We ran r²SCAN+rVV10 with HSE06 band edges on substitutional fluorine on the oxygen site in Bi3B5O12 (Pnma) (site 4c at 0.34 0.25 0.15) and found that its transition level above valence band (+1/0) is 3.50 eV and its transition level below conduction band (+1/0) is 1.20 eV.